## GeSi7 (space group P-43m)
PET-OMAD-S (machine-learned potential) results
unit cell volume: 162.6 Å³
number of formula units Z: 1
volume per atom: 20.32 Å³

## Bi2Eu3 (space group P-3m1)
HSE12s results
unit-cell volume: 199.7 Å³
number of formula units Z: 1

## CuAgHf (space group P4/nmm)
TPSS results
unit cell volume (Z = 2): 99.24 Å³

## NiSrTeO6 (space group P312)
PBEsol results
unit-cell volume (9 atoms): 118.7 Å³

## Sb8Te3 (space group R-3m)
r2SCAN+rVV10 results
unit-cell volume (hexagonal axes, Z = 3): 1043 Å³
volume per atom: 31.60 Å³

## CuIr2Ba (space group Cm)
HISS results
unit cell volume: 179.2 Å³
number of formula units Z: 2
volume per atom: 22.40 Å³

## Pd3LaS4 (space group Pm-3n)
r2SCAN results
cell volume V (16 atoms): 309.9 Å³

## Al2MgSe4 (space group P-3m1)
r2SCAN results
cell volume (7 atoms): 172.5 Å³